First-principles data

With r²SCAN+SOC, we obtain for Zr3Mo3N4 (R32) a formation energy of -0.96 eV per atom.
Calculations on orthorhombic cadmium stannate with r²SCAN+D3 yield a formation energy of -1.59 eV per atom.
With r2SCAN, we obtain for BaCaAu₂Sb₂ (P3̄m1) a formation energy of -1.01 eV per atom.
Calculations on Gd2AgAl3 (R-3m) with r2SCAN yield a formation energy of -0.50 eV per atom.